First-principles data

At the DFT-r2SCAN level, wurtz-stannite Ag₂CdSiS₄ shows an orientationally averaged static dielectric constant ε(0) of 8.9, a mean energy ⟨ħω⟩ of the polar phonon modes of 31 meV and a mean phonon energy of 25 meV.
According to DFT (LDA), vanadium dioxide (VO₂) (#205) has a DOS within ~0.4 eV of EF of 0.669 states/eV per atom, a spin polarisation near the Fermi level of 93.95 % and a maximum local spin moment of 1.076 μ_B.
According to PBEsol+DMFT at 600 K with a fixed double counting, paramagnetic, TiNbFe₂Ru₂Sn₂ (#115) (double counting: fixed, bands: pbesol, kelvin: 600) has a band gap of the paramagnetic state from DMFT of 0.0 eV, a DMFT mass enhancement of 2.00, a Sommerfeld coefficient γ per formula unit from DMFT of 33.9 mJ/(mol K²), a maximum persistent local moment μ_loc (one Cartesian component, paramagnetic DMFT) of 0.80 μ_B and a largest equal-time local moment ⟨m_z²⟩^(1/2) from dynamical mean-field theory (DMFT) of 1.88 μ_B.
According to r2SCAN+rVV10, amorphous germanium-arsenic-tellurium-selenium (23 at.% Ge, 27 at.% As, 36 at.% Te and 14 at.% Se) (remark: a learned potential made the glass) has a gravimetric density of 5.069 g/cm3, a Young's modulus (Y) of 22.319 GPa, a mean coordination of 2.737, a mean nearest-neighbour bond distance of 2.560 Å and a formation energy per atom of 0.029 eV per atom.
According to DFT-r2SCAN, Sr2AgAu3Ge4 (P-4m2) has an E_form of -0.47 eV per atom.
At the r2SCAN+rVV10 level, C₁₈H₁₁IN₂O (#2) shows a number of electrons in occupied 2p states per N atom of 3.1, a DOS-weighted average of E − E_VBM over occupied N 2p states of -5.18 eV, a number of electrons in occupied 5p states per I atom of 4.9 and a DOS-weighted average of E − E_VBM over occupied I 5p states of -2.43 eV.
At the r2SCAN + spin-orbit coupling level, intermetallic V₇Ni₆ (#166) shows a Ni orbital moment for magnetization along the a axis of 0.008 μ_B.
According to DFT-HSE06, intermetallic TiNb₄Mo₅ (#123) (remark: doubtful) has a DOS within ~0.2 eV of EF of 0.668 states/eV per atom.
At the rVV10 level, C₈H₅ClN₄ (#2) (pressurized to 1.5 GPa) shows an electron effective mass m* of 1.38 m_e.
According to r2SCAN+rVV10, CsNaLiP (R3m) has an E_form of -0.49 eV per atom.
According to DFT-r2SCAN, MgAl₂GeN₄ (#121) has a largest longitudinal component of the piezoelectric stress tensor in any direction of 0.63 C m⁻², a maximum longitudinal piezoelectric strain coefficient of 2.0 pC/N, a largest piezoelectric shear constant d of 4.3 pC/N, an unsigned hydrostatic piezo coefficient dh of 0.0 pC/N, a longitudinal piezoelectric g constant maximised over direction of 26.1 mV m/N and a maximum k_t² of 1.3 %.
At the r2SCAN+D3(BJ) level, tin tungsten sulfide (SnW₂S₈) (#164) shows an E_form of -0.27 eV per atom.
According to DFT-r2SCAN, intermetallic Sc₂MnCu₃ (#194) has an E_form of -0.19 eV per atom.
According to r2SCAN+U+rVV10, rubidium nickel tin bromide (Rb₂NiSnBr₆) (#225) has an electron DOS mass mde of 5.1 m_e, a conduction band effective density of states Nc at room temperature of 2.9e+20 cm⁻³, a ΔE to next CB (same spin) of 0.00 eV, an effective mass (holes) of 0.50 m_e, a density of states effective mass of holes of 1.1 m_e and a 300 K effective density of valence-band states NV of 2.8e+19 cm⁻³.
At the DFT-r2SCAN level, intermetallic Mg₂Cu₃Ga (#194) shows a shortest Cu–Cu bond length of 2.45 Å, a nearest-neighbour Cu–Ga distance of 2.48 Å and a nearest-neighbour Mg–Cu distance of 2.85 Å.
At the DFT-HSE06 level, Cu₄ZnCoPb₂Se₈ (#38) shows a maximum local spin moment of 2.277 μ_B.